Simulation summary

Calculations on a complex of Be at the Ga position and N at the O position in beta-gallia with HSE06 hybrid DFT (remark: Be_Ga–N_O(+1) is lower with its parts further apart) yield a binding energy (positive if they attract) (Be_Ga(-1) + N_O(+2) → Be_Ga–N_O(+1)) of 1.24 eV.
Calculations on Tl2Hg3S4 (space group C2/c) (at 300 K) with r2SCAN+rVV10 yield a median free path (heat carriers) of 16 nm, a median speed (heat carriers) of 1.1 km/s and a median lifetime (heat carriers) of 11 ps.
Calculations on Mn₂Ta₃Ti (space group P4/mmm, #123) with r2SCAN meta-GGA yield a unscreened plasma energy of free electrons of 4.74 eV, a least unscreened plasma energy over polarisations of 3.32 eV, a lowest plasmon of 20.75 eV, a sunlight absorbed by an opaque piece of 41 %, a daylight through a 10 nm film of 15 % and a width of hyperbolic range of 0.00 eV.
With r2SCAN meta-GGA, we obtain for Li6CuCl8 (space group I4/mmm) a hole mass (in the ab plane) of 1.8 m_e.
Calculations on BaPd3Te2 (space group C2/m) with r2SCAN meta-GGA yield an electrons per atom (filled shells, Te 5p) of 4.6 and a band centre from the Fermi level (filled shells, Te 5p) of -3.68 eV.
With DFT-LDA, we obtain for CuIr₂Mo (space group P4/mmm, #123) a volume of 13.5 Å³/atom.
Calculations on V₄WZr (space group F4̄3m, #216) with r2SCAN meta-GGA yield a shear modulus of 27.8 GPa, a Young's modulus of 79.6 GPa, a Poisson ratio of 0.43, a density of 8.73 g/cm³, a hydrostatic bulk modulus of 192 GPa and a universal anisotropy index of 0.11.
With r2SCAN meta-GGA, we obtain for Zr2Ti3Rh (space group R-3m) an electrons per atom (filled shells, Zr 4d) of 3.2, a band centre from the Fermi level (filled shells, Zr 4d) of -1.26 eV, an electrons per atom (filled shells, Ti 3d) of 2.9, a band centre from the Fermi level (filled shells, Ti 3d) of -1.32 eV, an electrons per atom (filled shells, Rh 4d) of 8.3 and a band centre from the Fermi level (filled shells, Rh 4d) of -3.31 eV.
With r2SCAN with HSE06's shift, we obtain for amorphous Ge13S61Se26 (remark: a learned potential made the glass) a refractive index at 1550 nm of 2.169.
Calculations on SrLa2Ta2N6 (space group I4/mmm) (at 600 K) with r2SCAN meta-GGA yield a frequency below which heat is carried in 100 nm grains (50%) of 98 cm-1 and a frequency below which heat is carried in 100 nm grains (90%) of 479 cm-1.
Calculations on the (1 1 0) antifluorite dimagnesium silicide surface (terminated by a half-occupied layer of Mg₂Si, with Mg₂Si beneath) with r2SCAN meta-GGA yield a tensile surface stress averaged over directions of 0.4 N/m.
Calculations on C₉H₁₁N₃O₂S (space group P1̄, #2) with r2SCAN+rVV10 yield an electrons per atom (filled shells, N 2p) of 3.6, a band centre from the valence band top (filled shells, N 2p) of -5.96 eV, an electrons per atom (filled shells, S 3p) of 4.5 and a band centre from the valence band top (filled shells, S 3p) of -1.76 eV.
With r2SCAN meta-GGA, we obtain for Cd₂F₅Na (space group Cmcm, #63) an energy above hull of 56 meV/atom, a cohesive energy of 3.50 eV/atom and a density of 4.28 g/cm³.
With r2SCAN meta-GGA, we obtain for Sc3HfN4 (space group Cmmm) an elastic constant (C11) of 465 GPa, an elastic constant (C12) of 112 GPa, an elastic constant (C13) of 107 GPa, an elastic constant (C22) of 472 GPa, an elastic constant (C23) of 111 GPa and an elastic constant (C33) of 473 GPa.
Calculations on NaZn13-type Co₁₃La with DFT (PBEsol) yield an electron phonon coupling lambda (carriers by spin, minority) of 1.16 and a transport electron phonon coupling (carriers by spin, minority) of 1.15.
With HSE06 with spin–orbit coupling, we obtain for hole transport in Au₂O₇Se₂ (space group Pba2, #32) (remark: The holes are so heavy that they may hop rather than move in bands, which the calculation assumes) a highest power factor over relaxation time (300 K) of 5.5 ×10¹⁰ W/(m K² s), a highest power factor over relaxation time (600 K) of 4.1 ×10¹⁰ W/(m K² s) and a highest power factor over relaxation time (900 K) of 3.8 ×10¹⁰ W/(m K² s).